DFT results

DFT (r2SCAN) gives tetragonal Co2ZrSiB [I4mm] a cell volume of 117.0 Å³ and a number of atoms in the cell of 10. r2SCAN+U predicts that trigonal Mo3CsO8 [P-3m1] has a cell volume (Z = 1) of 237.7 Å³. DFT (r2SCAN) predicts that monoclinic Mo2Ta2C3 [C2/m] has a cell volume of 166.9 Å³ and a number of atoms in the cell of 14. DFT (r2SCAN) gives WFeSi [F-43m] a cell volume (Z = 4) of 167.4 Å³. DFT (r2SCAN) gives tetragonal HgBeGeSe4 [I-4] a cell volume (14 atoms) of 340.6 Å³. DFT-PBEsol gives wurtzite AlN [P63mc] a cell volume (Z = 2) of 41.85 Å³ and a volume per atom of 10.46 Å³. DFT (r2SCAN) predicts that Nowotny–Juza ZnLiP has a cell volume (Z = 4) of 181.8 Å³ and a volume per atom of 15.15 Å³. r2SCAN+D3(BJ)-ATM+SOC predicts that WMoSi2 [Imm2] has a cell volume of 117.4 Å³ and a number of formula units Z of 2.